With r²SCAN with HSE06 band edges, we obtain for interstitial S in tetragonal Cu₂AgPS₄ in I4̄2m a charge-state transition level (0/−2) referenced to the VBM of 2.08 eV and a charge-state transition level (0/−2) under the CBM of 0.46 eV.